1. Al2CaSi2 (space group No. 164): DFT (PBEsol) cell volume 103.2 Å³, number of formula units Z 1, volume per atom 20.64 Å³
2. Ga2Pd (space group No. 225): r2SCAN meta-GGA cell volume (Z = 4) 207.5 Å³
3. Cu2Mg (space group No. 227): MACE-MPA-0 (a learned potential that was trained on PBE), at its own relaxed structure and not DFT's cell volume 349.7 Å³, number of atoms in the cell 24
4. Mn2AsTe (space group No. 33): r2SCAN meta-GGA cell volume 439.7 Å³, number of formula units Z 4
5. Co2Y2Mg3 (space group No. 12): DFT (PBEsol) cell volume (14 atoms) 280.6 Å³
6. V2Si2B3O11 (space group No. 155): DFT (PBE) cell volume (hexagonal axes) 528.7 Å³, number of atoms in the cell 54
7. Mg3LaAs3 (space group No. 160): r2SCAN+rVV10 cell volume (hexagonal axes) 529.6 Å³, number of formula units Z 3
8. palmierite-type Sr3P2O8: r2SCAN meta-GGA cell volume (hexagonal axes) 498.8 Å³, number of formula units Z 3, volume per atom 12.79 Å³
9. InScTe2 (space group No. 166): MACE-MPA-0 (machine-learned potential) cell volume (hexagonal axes, 12 atoms) 374.4 Å³
10. Rh4CaSr (space group No. 216): r2SCAN meta-GGA cell volume 439.0 Å³, number of formula units Z 4
11. NiP (space group No. 63): DFT (PBEsol) cell volume 94.62 Å³, number of formula units Z 4
12. SnGa5In6 (space group No. 12): r2SCAN meta-GGA cell volume (Z = 2) 563.5 Å³, volume per atom 23.48 Å³